Simulation summary

Si$_{0.62}$Ge$_{0.24}$B$_{0.14}$O$_{1.93}$ glass was studied in r²SCAN+rVV10 (remark: a learned potential made the glass), where its harmonic vibrational heat capacity per unit mass at 100 K equals 0.251 J/g·K, its harmonic vibrational heat capacity per unit mass at 150 K equals 0.381 J/g·K, its harmonic vibrational heat capacity per unit mass at 200 K equals 0.489 J/g·K, its harmonic vibrational heat capacity per unit mass at 250 K equals 0.580 J/g·K, its harmonic vibrational heat capacity per unit mass at 300 K equals 0.657 J/g·K and its harmonic vibrational heat capacity per unit mass at 400 K equals 0.774 J/g·K.

Within r²SCAN+rVV10, Al$_{0.5}$Si$_{0.2}$Hf$_{0.18}$La$_{0.12}$O$_{1.69}$ glass (remark: a learned potential made the glass) is found to have a harmonic vibrational heat capacity per unit mass at 500 K of 0.595 J/g·K and a harmonic vibrational heat capacity per unit mass at 600 K of 0.624 J/g·K.

silicon yttrium oxynitride glass (Y/(Si+Y) = 0.1, N/(N+O) = 0.48) was studied in r²SCAN+rVV10 (remark: a learned potential made the glass), where its harmonic vibrational heat capacity per unit mass at 100 K equals 0.197 J/g·K, its harmonic vibrational heat capacity per unit mass at 150 K equals 0.335 J/g·K, its harmonic vibrational heat capacity per unit mass at 200 K equals 0.457 J/g·K, its harmonic vibrational heat capacity per unit mass at 250 K equals 0.562 J/g·K, its harmonic vibrational heat capacity per unit mass at 300 K equals 0.650 J/g·K and its harmonic vibrational heat capacity per unit mass at 400 K equals 0.783 J/g·K.

Within r2SCAN meta-GGA, glassy Ni$_{0.75}$P$_{0.15}$Mo$_{0.1}$ (remark: a learned potential made the glass) is found to have a harmonic vibrational heat capacity per unit mass at 500 K of 0.411 J/g·K and a harmonic vibrational heat capacity per unit mass at 600 K of 0.416 J/g·K.

amorphous In14Sn8Se78 was studied in r²SCAN+rVV10 (remark: a learned potential made the glass), where its harmonic vibrational heat capacity per unit mass at 500 K equals 0.282 J/g·K and its harmonic vibrational heat capacity per unit mass at 600 K equals 0.283 J/g·K.

Within r²SCAN+rVV10, Ti$_{0.85}$Ba$_{0.1}$Zr$_{0.05}$O$_{1.9}$ glass (remark: a learned potential made the glass) is found to have a harmonic vibrational heat capacity per unit mass at 100 K of 0.225 J/g·K, a harmonic vibrational heat capacity per unit mass at 150 K of 0.356 J/g·K, a harmonic vibrational heat capacity per unit mass at 200 K of 0.460 J/g·K, a harmonic vibrational heat capacity per unit mass at 250 K of 0.538 J/g·K, a harmonic vibrational heat capacity per unit mass at 300 K of 0.596 J/g·K and a harmonic vibrational heat capacity per unit mass at 400 K of 0.671 J/g·K.

Within r²SCAN+rVV10, Sb$_{0.32}$S$_{0.3}$Ge$_{0.25}$Ga$_{0.13}$ glass (remark: a learned potential made the glass) is found to have a harmonic vibrational heat capacity per unit mass at 500 K of 0.321 J/g·K and a harmonic vibrational heat capacity per unit mass at 600 K of 0.323 J/g·K.

Within r²SCAN+rVV10, silicon aluminum oxynitride glass (Al/(Si+Al) = 0.35, N/(N+O) = 0.53) (remark: a learned potential made the glass) is found to have a harmonic vibrational heat capacity per unit mass at 100 K of 0.202 J/g·K, a harmonic vibrational heat capacity per unit mass at 150 K of 0.361 J/g·K, a harmonic vibrational heat capacity per unit mass at 200 K of 0.503 J/g·K, a harmonic vibrational heat capacity per unit mass at 250 K of 0.625 J/g·K, a harmonic vibrational heat capacity per unit mass at 300 K of 0.727 J/g·K and a harmonic vibrational heat capacity per unit mass at 400 K of 0.878 J/g·K.

hafnium barium oxynitride glass (Ba/(Hf+Ba) = 0.35, N/(N+O) = 0.31) was studied in r²SCAN+rVV10 (remark: a learned potential made the glass), where its harmonic vibrational heat capacity per unit mass at 100 K equals 0.132 J/g·K, its harmonic vibrational heat capacity per unit mass at 150 K equals 0.179 J/g·K, its harmonic vibrational heat capacity per unit mass at 200 K equals 0.215 J/g·K, its harmonic vibrational heat capacity per unit mass at 250 K equals 0.241 J/g·K, its harmonic vibrational heat capacity per unit mass at 300 K equals 0.260 J/g·K and its harmonic vibrational heat capacity per unit mass at 400 K equals 0.284 J/g·K.

Within r²SCAN+rVV10, Si$_{0.92}$Ti$_{0.08}$O$_x$ glass (remark: a learned potential made the glass) is found to have a harmonic vibrational heat capacity per unit mass at 100 K of 0.258 J/g·K, a harmonic vibrational heat capacity per unit mass at 150 K of 0.406 J/g·K, a harmonic vibrational heat capacity per unit mass at 200 K of 0.530 J/g·K, a harmonic vibrational heat capacity per unit mass at 250 K of 0.635 J/g·K, a harmonic vibrational heat capacity per unit mass at 300 K of 0.724 J/g·K and a harmonic vibrational heat capacity per unit mass at 400 K of 0.860 J/g·K.

amorphous Ti88Bi12 oxide was studied in r²SCAN+rVV10 (remark: a learned potential made the glass), where its harmonic vibrational heat capacity per unit mass at 100 K equals 0.209 J/g·K, its harmonic vibrational heat capacity per unit mass at 150 K equals 0.330 J/g·K, its harmonic vibrational heat capacity per unit mass at 200 K equals 0.427 J/g·K, its harmonic vibrational heat capacity per unit mass at 250 K equals 0.500 J/g·K, its harmonic vibrational heat capacity per unit mass at 300 K equals 0.553 J/g·K and its harmonic vibrational heat capacity per unit mass at 400 K equals 0.622 J/g·K.

Within r²SCAN+rVV10, silicon-carbon-nitrogen-hydrogen glass (28 at.% Si, 61 at.% C, 5 at.% N and 6 at.% H, density 2.060 g/cm³) (remark: a learned potential made the glass) is found to have a harmonic vibrational heat capacity per unit mass at 100 K of 0.209 J/g·K, a harmonic vibrational heat capacity per unit mass at 150 K of 0.381 J/g·K, a harmonic vibrational heat capacity per unit mass at 200 K of 0.541 J/g·K, a harmonic vibrational heat capacity per unit mass at 250 K of 0.682 J/g·K, a harmonic vibrational heat capacity per unit mass at 300 K of 0.802 J/g·K and a harmonic vibrational heat capacity per unit mass at 400 K of 0.990 J/g·K.

Within r²SCAN+rVV10, Se$_{0.66}$Te$_{0.23}$Ge$_{0.11}$ glass (remark: a learned potential made the glass) is found to have a harmonic vibrational heat capacity per unit mass at 100 K of 0.206 J/g·K, a harmonic vibrational heat capacity per unit mass at 150 K of 0.239 J/g·K, a harmonic vibrational heat capacity per unit mass at 200 K of 0.254 J/g·K, a harmonic vibrational heat capacity per unit mass at 250 K of 0.262 J/g·K, a harmonic vibrational heat capacity per unit mass at 300 K of 0.267 J/g·K and a harmonic vibrational heat capacity per unit mass at 400 K of 0.272 J/g·K.

Within r2SCAN meta-GGA, glassy Co$_{0.74}$Fe$_{0.15}$Hf$_{0.11}$ (remark: a learned potential made the glass) is found to have a harmonic vibrational heat capacity per unit mass at 100 K of 0.201 J/g·K, a harmonic vibrational heat capacity per unit mass at 150 K of 0.265 J/g·K, a harmonic vibrational heat capacity per unit mass at 200 K of 0.296 J/g·K, a harmonic vibrational heat capacity per unit mass at 250 K of 0.313 J/g·K, a harmonic vibrational heat capacity per unit mass at 300 K of 0.323 J/g·K and a harmonic vibrational heat capacity per unit mass at 400 K of 0.334 J/g·K.

Al$_{0.61}$La$_{0.25}$Zr$_{0.14}$O$_{1.57}$ glass was studied in r²SCAN+rVV10 (remark: a learned potential made the glass), where its harmonic vibrational heat capacity per unit mass at 100 K equals 0.191 J/g·K, its harmonic vibrational heat capacity per unit mass at 150 K equals 0.299 J/g·K, its harmonic vibrational heat capacity per unit mass at 200 K equals 0.388 J/g·K, its harmonic vibrational heat capacity per unit mass at 250 K equals 0.457 J/g·K, its harmonic vibrational heat capacity per unit mass at 300 K equals 0.510 J/g·K and its harmonic vibrational heat capacity per unit mass at 400 K equals 0.581 J/g·K.